Calculated properties

Compound & Symmetry & Functional & Result \\
\hline
CN$_4$Th$_2$ & I4/mmm, tetragonal & r²SCAN + SOC & r²SCAN bandgap including SOC 1.54 eV \\
C$_8$H$_9$N$_3$O$_2$ & P$\bar{1}$, triclinic & r²SCAN+rVV10 & B$_0$ 14 GPa \\
MgLaNi2As2 & P-3m1 & HSE06 & stiffness matrix element C33 165.2 GPa; stiffness matrix element C44 56.43 GPa; VRH Poisson's ratio 0.279; speed of sound (longitudinal, polycrystalline) 5.189 km/s; polycrystalline shear wave velocity 2.873 km/s; Debye temperature from elastic constants 369.3 K \\
Cs2AgAlAs2 (cesium silver aluminum arsenide) & P42/m, tetragonal & HSE06 with spin-orbit coupling & HSE06 direct–fundamental gap difference including SOC 0.32 eV; HSE06 energy gap without minus with spin-orbit interaction 0.01 eV \\